Compound  Symmetry  Case  Theory  Remark  Result
perovskite cerium tantalum nitride  Pnma  -  B3LYP  -  net magnetic moment μ 0.00 Bohr magnetons per atom
Mn2NiCuN  P4/mmm  -  DFT (r2SCAN)  -  Cu quadrupolar coupling magnitude 3.36 MHz; max. NQR freq. (Cu) 1.68 MHz; electric field gradient (EFG) Vzz at nitrogen nuclei 1.11 ×10²¹ V/m²; asymmetry parameter of the electric field gradient at N 0.00; N quadrupolar coupling magnitude 0.547 MHz; max. NQR freq. (N) 0.411 MHz
La8CoPd2  C2/m  -  DFT (r2SCAN)  -  modulus of elasticity in shear 14.5 GPa; E-modulus 37.3 GPa; Poisson ratio 0.29; D_calc 6.53 g/cc; modulus of hydrostatic compression 29.1 GPa; Ranganathan–Ostoja-Starzewski anisotropy index 0.58
Rh2 Sc1 Y1  P4/mmm  -  DFT (r2SCAN)  -  worst-axis ρ0λ 15.6 ×10⁻¹⁶ Ω m²
rutile-type zirconia  -  -  PET-OMat-S (machine-learned potential)  -  softest optical mode frequency at q = 0 (negative if unstable) 76.62 1/cm
Ge2 Hf2 Ni1  C2/m  -  DFT (r2SCAN)  -  unscreened Drude plasma energy 2.82 eV; lowest principal unscreened plasma frequency 2.68 eV; lowest-energy plasmon 18.63 eV; fraction of incident sunlight absorbed by an opaque specimen 48 %; light transmittance τv of a 10 nm layer 23 %; hyperbolic bandwidth 0.00 eV
vanadium monosulfide (VS)  P6̄m2  on the lattice of TiS  DFT-PBEsol  -  resistivity ρ at 300 K 22.9 micro-ohm cm
Li2RuO3  C2/m  -  PBEsol+DMFT at 600 K  -  magnetic-ion share of the DMFT DOS at the gap edge where that share is smaller (0 if gapless or if a wide band sets the gap) 0.00 %
La4 Pt1 S2 Se1  P2/m  -  r2SCAN+rVV10  -  DOS(EF) (with SOC) 0.60 per eV per atom
a-Hf–Si–Zr–O (21.3 at.% Hf, 7.3 at.% Si, 4.7 at.% Zr and 66.7 at.% O)  -  -  r2SCAN+rVV10  a learned potential made the glass; this method failed its lab check; its conductivities tend to be low  Allen-Feldman thermal conductivity at 100 K 0.374 W m⁻¹ K⁻¹; Allen-Feldman thermal conductivity at 150 K 0.515 W m⁻¹ K⁻¹; Allen-Feldman thermal conductivity at 200 K 0.621 W m⁻¹ K⁻¹; Allen-Feldman thermal conductivity at 250 K 0.698 W m⁻¹ K⁻¹; Allen-Feldman thermal conductivity at 400 K 0.827 W m⁻¹ K⁻¹; Allen-Feldman thermal conductivity at 500 K 0.868 W m⁻¹ K⁻¹
Br6 Mn1 Rb2 Sn1  Fm3̄m  -  hybrid DFT (HSE06)  -  calculated band gap Eg 2.70 eV
zincite (zinc oxide)  -  Pd_Zn  hybrid DFT (HSE06)  -  charge-state transition level (0/+) referenced to the VBM 1.21 eV; charge-state transition level (0/+) under the CBM 1.31 eV; charge-state transition level (−/0) referenced to the VBM 2.45 eV; charge-state transition level (−/0) under the CBM 0.08 eV
Ga2 P1 Rh5  Pbam  -  DFT (r2SCAN)  -  average QTAIM charge of Rh -0.29 e; average QTAIM charge of Ga 0.67 e; average QTAIM charge of P 0.10 e
B2 Mg1 S4  I4/m  -  DFT (r2SCAN)  -  elastic stiffness c13 10.11 GPa; elastic stiffness c33 188.9 GPa; elastic stiffness c44 19.76 GPa; Poisson's ratio (Voigt–Reuss–Hill average) 0.210; isotropic aggregate VP 5.896 km s⁻¹; vt (polycrystal) 3.573 km s⁻¹
Ga1 S3 Sb1  Pnma  121Sb Mössbauer spectrum  r2SCAN+rVV10  -  isomer shift (IS) at the Sb site relative to InSb -5.98 mm/s; e²qQ for Sb 10.92 mm/s; electric field gradient (EFG) Vzz at antimony nuclei -24.9 ×10²¹ V/m²; asymmetry parameter of the electric field gradient at Sb 0.09
Cs1 O4 Rb2 Re1  I4̄  -  MACE-MPA-0+D3(BJ) (machine-learned potential)  -  formation enthalpy -1.79 eV/atom